First-principles data

| formula | space group | method | remark | result |
|---|---|---|---|---|
| Y10Tl3Sb3 (yttrium thallium antimonide) | No. 189 | r2SCAN+rVV10 | the magnetic order is undecided | total magnetic moment 1.45 μB/formula unit |
| ErRu2GeC | Cmcm | DFT-r2SCAN | another spin order may be lower | net magnetic moment 2.80 μB per formula unit |
| Na2MnSiO4 (sodium manganese silicate) | No. 7 | r2SCAN+U | - | total magnetic moment 0.00 μB/formula unit |
| Li2PbCd21Se24 (lithium lead cadmium selenide) | No. 146 | r2SCAN+rVV10 | - | magnetic moment 0.00 μB per formula unit |